First-principles data

tetragonal PdCuAu$_{2}$ (space group P4/mmm)
functional: DFT (r2SCAN)
avg. Im ε$_{inter}$ for λ from 800 to 2500 nm: 28

orthorhombic MoGa$_{2}$ (space group Cmcm)
functional: DFT (r2SCAN)
avg. Im ε$_{inter}$ for λ from 800 to 2500 nm: 16